Within RPBE, cubic ordered Mg0.75Zn0.25O (Pm-3m) is found to have a volume of the conventional unit cell (8 atoms) of 80.47 Å³.
rhombohedral In2Ga3NAs4 (R3m) was studied in PET-OMat-S (machine-learned potential), where its volume of the conventional unit cell (hexagonal axes) equals 697.0 Å³, its number of atoms in the cell equals 30 and its volume per atom equals 23.23 Å³.
orthorhombic CuBiH4 (Cmmm) was studied in PBE+D3(BJ), where its unit-cell volume (Z = 2) equals 131.6 Å³.
Within DFT-PBE, YMn6Ga6 (Immm) is found to have a volume of the unit cell of 384.5 Å³ and a number of formula units Z of 2.
orthorhombic Zr4Ti4Zn4Ga3Si (I222) was studied in PET-MAD-S 1.6 (machine-learned potential), where its unit cell volume equals 536.6 Å³, its number of formula units Z equals 2 and its volume per atom equals 16.77 Å³.
Within DFT-r2SCAN, L12 VPt3 is found to have a unit cell volume of 59.28 Å³ and a number of atoms in the cell of 4.
tetragonal W2Al (I4/mcm) was studied in PET-OMat-S (machine-learned potential), where its unit cell volume equals 187.0 Å³, its number of formula units Z equals 4 and its volume per atom equals 15.58 Å³.
Within HISS, Ge2Sn2SSe3 (Pmm2) is found to have a unit cell volume of 200.0 Å³ and a number of atoms in the cell of 8.
monoclinic YGaAl2N4 (Cm) was studied in MACE-MPA-0 (machine-learned potential), where its unit cell volume (16 atoms) equals 204.3 Å³ and its volume per atom equals 12.77 Å³.
cubic Ba3Rh4Ga4 (I-43m) was studied in DFT-r2SCAN, where its unit cell volume (Z = 2) equals 492.1 Å³ and its volume per atom equals 22.37 Å³.
Ti2AuAg3 (P4mm) was studied in PET-OMat-S (machine-learned potential), where its cell volume V (6 atoms) equals 103.2 Å³ and its volume per atom equals 17.20 Å³.
trigonal K2PtC2 (P-3m1) was studied in DFT-r2SCAN, where its volume of the conventional unit cell (Z = 1) equals 118.6 Å³ and its volume per atom equals 23.73 Å³.
NaBeP (P4/nmm) was studied in DFT-HSE06, where its unit cell volume equals 94.08 Å³ and its number of atoms in the cell equals 6.
Within rev-vdW-DF2, SiC (Cmmm) is found to have a unit cell volume of 116.6 Å³ and a number of atoms in the cell of 8.
Within r²SCAN+rVV10, monoclinic Fr2H2Se (C2/c) is found to have a volume of the conventional unit cell (Z = 4) of 612.0 Å³.
monoclinic Sc5Pt2 (C2/c) was studied in DFT-r2SCAN, where its cell volume equals 610.7 Å³ and its number of atoms in the cell equals 28.
Within DFT-HSE06, NbCuZn (P-6m2) is found to have a volume of the unit cell (Z = 1) of 43.75 Å³ and a volume per atom of 14.58 Å³.
orthorhombic In3PS3 (Pmn21) was studied in LAK, where its conventional cell volume (Z = 2) equals 391.4 Å³ and its volume per atom equals 27.96 Å³.
rhombohedral Sc8PTe4Se3 (R-3m) was studied in DFT-r2SCAN, where its volume of the unit cell (hexagonal axes) equals 1087 Å³ and its number of atoms in the cell equals 48.
KSbS2 (C2/c) was studied in DFT-r2SCAN, where its conventional cell volume (Z = 4) equals 477.6 Å³ and its volume per atom equals 29.85 Å³.
triclinic RbLi4NbO5 (P-1) was studied in DFT-r2SCAN, where its unit cell volume equals 244.6 Å³, its number of formula units Z equals 2 and its volume per atom equals 11.12 Å³.
orthorhombic GaCrSe3 (Fddd) was studied in DFT-PBE, where its conventional cell volume equals 1778 Å³, its number of atoms in the cell equals 80 and its volume per atom equals 22.22 Å³.
Within DFT-r2SCAN, orthorhombic Pd2Se (Pnma) is found to have a volume of the conventional unit cell of 399.4 Å³ and a number of formula units Z of 8.
orthorhombic LiTaO3 (Pnna) was studied in DFT-r2SCAN, where its unit cell volume (Z = 4) equals 221.2 Å³.